PBEsol+DMFT gives Cr₂Ta₅ (space group R3̄m, rhombohedral) a coefficient of the T-linear term in the electronic heat capacity of 19.866 mJ/(mol K²).
PBEsol+DMFT gives In₃Rh₂ (space group P3̄m1, trigonal) a coefficient of the T-linear term in the electronic heat capacity of 8.255 mJ/(mol K²).
PBEsol+DMFT predicts that La3Ni2S6 (space group I4/mmm) (-1.2% biaxial strain in the (001) plane) has a coefficient of the T-linear term in the electronic heat capacity of 30.90 mJ/(mol K²).
PBEsol+DMFT predicts that C54 TiGe2 (space group Fddd) (+1% biaxial strain in the (010) plane) has a coefficient of the T-linear term in the electronic heat capacity of 2.922 mJ/(mol K²).
PBEsol+DMFT gives NiRh₄La₂As₃ (space group P4̄m2, tetragonal) a coefficient of the T-linear term in the electronic heat capacity of 20.45 mJ/(mol K²).
PBEsol+DMFT gives CoGe (space group Pnma) (on the lattice of CoSi) a coefficient of the T-linear term in the electronic heat capacity of 4.832 mJ/(mol K²).
PBEsol+DMFT gives ZrPdHg2 (space group P4/mmm) a coefficient of the T-linear term in the electronic heat capacity of 8.604 mJ/(mol K²).
PBEsol+DMFT gives In₄Ni (space group Pm3̄m, cubic) a coefficient of the T-linear term in the electronic heat capacity of 7.680 mJ/(mol K²).
PBEsol+DMFT gives a sheet of CuClI (space group C2/m, monoclinic) (2 layers) a coefficient of the T-linear term in the electronic heat capacity of 4.173 mJ/(mol K²).
PBEsol+DMFT gives Ga₂CoTa (space group Cmcm, orthorhombic) a coefficient of the T-linear term in the electronic heat capacity of 4.744 mJ/(mol K²).
PBEsol+DMFT predicts that a (010) slab of MoCrAs₂ (space group Pmc2₁, orthorhombic) (12.5 Å film) has a coefficient of the T-linear term in the electronic heat capacity of 13.664 mJ/(mol K²).
PBEsol+DMFT predicts that MnLaSiN (space group P4/nmm, tetragonal) (-2.4% uniaxial strain along [001]) has a coefficient of the T-linear term in the electronic heat capacity of 30.720 mJ/(mol K²).
PBEsol+DMFT gives CuPd₄ (space group I4/m, tetragonal) a coefficient of the T-linear term in the electronic heat capacity of 25.040 mJ/(mol K²).
PBEsol+DMFT predicts that Ti₆CN₅ (space group R32, rhombohedral) has a coefficient of the T-linear term in the electronic heat capacity of 41.72 mJ/(mol K²).
PBEsol+DMFT predicts that In₂NiPd (space group Fm3̄m, cubic) has a coefficient of the T-linear term in the electronic heat capacity of 4.268 mJ/(mol K²).
PBEsol+DMFT gives Cr₅B₃ (space group I4/mcm, tetragonal) a coefficient of the T-linear term in the electronic heat capacity of 17.120 mJ/(mol K²).
PBEsol+DMFT gives CoFe₃Mo₂ (space group P6₃/mmc, hexagonal) a coefficient of the T-linear term in the electronic heat capacity of 54.726 mJ/(mol K²).
PBEsol+DMFT predicts that Cu₂NiCo₃ (space group Amm2, orthorhombic) has a coefficient of the T-linear term in the electronic heat capacity of 146.40 mJ/(mol K²).
PBEsol+DMFT predicts that AgPd₅ (space group P4/mmm, tetragonal) has a coefficient of the T-linear term in the electronic heat capacity of 28.020 mJ/(mol K²).
PBEsol+DMFT predicts that V₂TaN₃ (space group P6₃mc, hexagonal) has a coefficient of the T-linear term in the electronic heat capacity of 9.462 mJ/(mol K²).
PBEsol+DMFT gives NbCuSe₃ (space group R3̄, rhombohedral) a coefficient of the T-linear term in the electronic heat capacity of 3.500 mJ/(mol K²).
PBEsol+DMFT gives ordered Mg₀.₅Cd₀.₅CoNiIn (space group P4̄m2, tetragonal) (at 2 GPa) a coefficient of the T-linear term in the electronic heat capacity of 13.084 mJ/(mol K²).
PBEsol+DMFT predicts that CuNi₆Pt (space group P4/mmm, tetragonal) has a coefficient of the T-linear term in the electronic heat capacity of 98.88 mJ/(mol K²).
PBEsol+DMFT predicts that SnMoZrSe₆ (space group P3m1, trigonal) has a coefficient of the T-linear term in the electronic heat capacity of 5.553 mJ/(mol K²).